Simulation summary

r2SCAN+U+rVV10 run on Cr₃KCs₄Cl₁₂ (space group No. 139) finished: energy above the convex hull = 8 meV atom⁻¹, volumetric mass density = 3.48 g/cm3
PBEsol run on ordered Hg₀.₅Cd₀.₅Se (space group No. 26) finished: enthalpy of formation = -0.38 eV atom⁻¹